Calculated properties

Within r2SCAN, CaMnCoSi2 (No. 119) is found to have an optical reflectivity R at 450 nm of 43 %, an optical reflectivity R at 550 nm of 50 %, an optical reflectivity R at 633 nm of 47 % and an optical reflectivity R at 650 nm of 46 %.
Within r2SCAN, CePt4P2 (No. 62) is found to have an interband part of Im ε(ω) at a photon energy of 3 eV of 14 and an interband part of Im ε(ω) at a photon energy of 5 eV of 9.0.
CsNa2Cu3P2 (No. 166) was studied in r2SCAN, where its effective hole mass parallel to the ab plane equals 0.35 mₑ and its hole effective mass along the c axis equals 1.7 mₑ.
Within r2SCAN, double perovskite Ca2InTaO6 (at T = 600 K) is found to have a Λ_median of heat-carrying phonons of 16 nm, a median v_g (heat carriers) of 3.2 km/s and a median lifetime of the phonons responsible for heat conduction of 4.1 ps.
Within r2SCAN+U, CsZnMnF6 (No. 74) is found to have an energy above hull (E_hull) of 2 meV/atom and a theoretical density of 4.31 g/cm3.
Within r2SCAN with hybrid band edges, 4H-SiC with a Ga0.6Zr0.4O1.24N0.31 overlayer (remark: a learned potential made the glass; this method failed a lab check: barrier for electrons) is found to have a conduction band offset (insulator relative to the semiconductor) of -0.302 eV.
Within HSE06, C14H16CuN2O6 (No. 14) is found to have a theoretical min. direct gap of 4.22 eV.
Within r2SCAN with HSE06 band edges, a lanthanum-for-strontium substitution (La_Sr) in double perovskite Sr2YTaO6 (remark: further charges may be stable) is found to have a zero-phonon line (ZPL) for hole capture at q = 0 of 4.93 eV, a relaxation energy for hole capture in charge state 0 of 0.95 eV, a mean phonon energy ħω for hole capture at q = 0 of 70 meV, a lower limit of the Huang-Rhys parameter for hole capture at q = 0 of 13.5, a classical activation energy for non-radiative capture of a hole by the defect with charge 0 of 4.20 eV and a luminescence band maximum for radiative capture of a hole by the defect with charge 0 of 3.99 eV.